When Mn1 O6 Sc2 Sn1 (R3) is calculated with r2SCAN+U, the specific isochoric heat capacity cv at T = 298 K is 0.538 J/g·K.
When F8 Hg2 Sr1 (I422) is calculated with r²SCAN, the specific isochoric heat capacity cv at T = 298 K is 0.380 J/g·K.
We ran r2SCAN+rVV10 on Al6 Ca1 H12 O28 S4 (R-3m) and found that its specific isochoric heat capacity cv at T = 298 K is 0.874 J/g·K.
When LiNbO3-type FeScO3 (R3c) is calculated with r2SCAN+U, the specific isochoric heat capacity cv at T = 298 K is 0.643 J/g·K.